YMg3Ag2 [C2/m] was studied in r2SCAN meta-GGA, where its unscreened free-carrier plasma energy ħω_p equals 4.39 eV, its minimum Drude plasma frequency over polarization directions equals 3.60 eV, its lowest plasmon energy ħω_pl equals 10.97 eV, its negative of the ratio of the real to the imaginary part of the permittivity at 633 nm equals 0.79, its percentage of solar radiation absorbed by an opaque slab equals 27 % and its light transmittance τ_v of a 10 nm layer equals 28 %.
Within r²SCAN+rVV10, Pnma Co2Si(101) on F-43m BAs(110) (remark: this method failed a lab check: work of separation) is found to have a work of interfacial separation of 2.79 J/m².